Simulation summary

Ba₃Sr₃Ca₂ (space group Pmmm)
functional: DFT (r2SCAN)
total spin moment per formula unit: 0.00 μB